First-principles data

Compound & Space group & System & Theory & Remark & Average electron effective mass [m₀] \\
\hline
H$_{3}$GaNF$_{3}$ & Aem2 & - & r2SCAN & - & 0.54 \\
CaK$_{2}$I$_{4}$ (calcium potassium iodide) & C2/m & keeping the CaTl$_{2}$I$_{4}$ lattice & PBEsol & doubtful & 0.70 \\
BaAl2ZrO6 & P4/mmm & - & AM05 & - & 0.60 \\
Sc$_{2}$IrO$_{6}$ (scandium iridium oxide) & P4$_{2}$/mnm & - & r2SCAN & - & 2.00 \\
AlInSSe$_{2}$ & Cc & - & r2SCAN+D3(BJ) & - & 0.24 \\
LaCu$_{2}$O$_{4}$ (lanthanum copper oxide) & C2/c & - & r2SCAN & - & 1.20 \\
CaGa$_{2}$Sb$_{2}$O$_{7}$ & R32 & - & PBEsol & - & 0.91 \\
CoP$_{2}$ (cobalt phosphide) & P2$_{1}$/c & - & r2SCAN & - & 1.20 \\